Simulation summary

At the r²SCAN level, orthorhombic intermetallic Ba2SrAu (space group Pmmn) shows a volume of the conventional unit cell (Z = 2) of 384.6 Å³. According to r²SCAN, monoclinic F2OTh (space group Pm) has a volume of the conventional unit cell of 124.2 Å³ and a number of atoms in the cell of 8. At the PET-OMAD-S (machine-learned potential) level, orthorhombic intermetallic Ag5InSn2 (space group Pmm2) shows a volume of the conventional unit cell (Z = 1) of 154.5 Å³. At the r²SCAN+rVV10 level, Rb2LiRhBr6 (space group P-3m1) shows a volume of the conventional unit cell (Z = 1) of 287.8 Å³ and a volume per atom of 28.78 Å³. According to r²SCAN, Ga3AlSb4 (space group Amm2) has a volume of the conventional unit cell of 463.9 Å³, a number of formula units Z of 2 and a volume per atom of 29.00 Å³. At the PBEsol level, cubic perovskite GeO3Ti shows a volume of the conventional unit cell (5 atoms) of 56.61 Å³ and a volume per atom of 11.32 Å³. At the PBEsol level, orthorhombic C3Hf4S (space group Cmmm) shows a volume of the conventional unit cell of 213.1 Å³ and a number of atoms in the cell of 16. At the r²SCAN level, orthorhombic AcGeMn2N (space group Cmcm) shows a volume of the conventional unit cell of 355.4 Å³ and a number of formula units Z of 4.